Simulation summary

NiPt3Se4 (Fmmm) by SevenNet-l3i5 (machine-learned potential) → conventional cell volume (Z = 4) 683.1 Å³
delta-phase Y₄Zr₃O₁₂ by DFT-r2SCAN → conventional cell volume (hexagonal axes, 57 atoms) 736.6 Å³, volume per atom 12.92 Å³
strontium zinc fluoride Sr₂ZnF₆ (P2₁/c, no. 14) by DFT-r2SCAN → conventional cell volume 266.4 Å³, number of atoms in the cell 18
scandium niobium oxide ScNbO₄ (P-4m2, no. 115) by DFT-PBE → conventional cell volume (6 atoms) 65.09 Å³
rhombohedral In₂O₃ by DFT-PBE → conventional cell volume (hexagonal axes) 397.4 Å³, number of atoms in the cell 30, volume per atom 13.25 Å³
intermetallic Sc₂RuNi (P4/mmm, no. 123) by AM05 → conventional cell volume 62.39 Å³, number of formula units Z 1
cobalt boride Co₂B (I4/mcm, no. 140) by revTPSS → conventional cell volume 101.2 Å³, number of formula units Z 4
Ra6Pt2Se (C2/m) by DFT-r2SCAN → conventional cell volume (Z = 2) 931.3 Å³
Rb₂SrSbI (P4/nmm, no. 129) by optB86b-vdW → conventional cell volume (Z = 2) 470.6 Å³
HfSiO₄ (Cmmm, no. 65) by PET-MAD-S 1.6 (machine-learned potential) → conventional cell volume (12 atoms) 121.2 Å³, volume per atom 10.10 Å³
lanthanum ruthenium boride LaRu₂B₆ (Immm, no. 71) by DFT-PBE → conventional cell volume 186.5 Å³, number of formula units Z 2
cubic CdS (F-43m, no. 216) by DFT-r2SCAN → conventional cell volume 203.6 Å³, number of atoms in the cell 8
ordered Ba₀.₅Ca₀.₅ (Pmmn, no. 59) by DFT-r2SCAN → conventional cell volume 210.5 Å³, number of atoms in the cell 4, volume per atom 52.62 Å³
hcp In (P6₃/mmc, no. 194) by PET-OMAD-S (machine-learned potential) → conventional cell volume 51.38 Å³, number of atoms in the cell 2, volume per atom 25.69 Å³
intermetallic ScNiCoIn (F-43m, no. 216) by PET-OMat-S (machine-learned potential) → conventional cell volume 245.2 Å³, number of atoms in the cell 16, volume per atom 15.33 Å³
CuFeF5 (P-1) by DFT-PBE → conventional cell volume 181.4 Å³, number of formula units Z 2
manganese iron boride MnFe₂B (I-4, no. 82) by DFT-PBEsol → conventional cell volume (32 atoms) 285.4 Å³
Pb₄GeS₂Se₃ (R-3m, no. 166) by PET-OMat-S (machine-learned potential) → conventional cell volume (hexagonal axes, Z = 3) 819.6 Å³
4H-Si (P6₃/mmc, no. 194) by DFT-PBE → conventional cell volume 164.0 Å³, number of atoms in the cell 8
intermetallic Ni₂MnIn (Fm-3m, no. 225) by AM05 → conventional cell volume 211.2 Å³, number of atoms in the cell 16
intermetallic Zr₂Co₂NiIr (C2/m, no. 12) by SevenNet-0 (machine-learned potential) → conventional cell volume 175.0 Å³, number of atoms in the cell 12
Ru3RhCo3 (R3m) by PET-OMat-S (machine-learned potential) → conventional cell volume (hexagonal axes) 267.9 Å³, number of formula units Z 3
SiC (P-4m2, no. 115) by PET-OMat-S (machine-learned potential) → conventional cell volume (8 atoms) 86.23 Å³
intermetallic Sr₂Ni₆Au₃ (R-3c, no. 167) by DFT-PBE → conventional cell volume (hexagonal axes, 66 atoms) 1164 Å³
Cu₃CTe (Pmmm, no. 47) by DFT-PBE → conventional cell volume (5 atoms) 78.39 Å³
GeS₂ (P4₂/nmc, no. 137) by r2SCAN+rVV10 → conventional cell volume (24 atoms) 546.5 Å³
cubic MnTi₂O₄ by DFT-r2SCAN → conventional cell volume (Z = 8) 628.8 Å³
strontium cadmium oxide SrCd₂O₃ (Immm, no. 71) by DFT-r2SCAN → conventional cell volume 179.2 Å³, number of atoms in the cell 12, volume per atom 14.93 Å³
thorium platinum arsenide ThPtAs (P6₃/mmc, no. 194) by DFT-PBE → conventional cell volume 131.6 Å³, number of formula units Z 2, volume per atom 21.94 Å³
Ga3P2As (P3m1) by r2SCAN+rVV10 → conventional cell volume 125.3 Å³, number of formula units Z 1
intermetallic MnCo₂Pt₉ (P4/mmm, no. 123) by DFT-r2SCAN → conventional cell volume (12 atoms) 175.8 Å³, volume per atom 14.65 Å³
lithium zinc fluoride LiZnF₃ (Pnma, no. 62) by DFT (LDA) → conventional cell volume (20 atoms) 194.7 Å³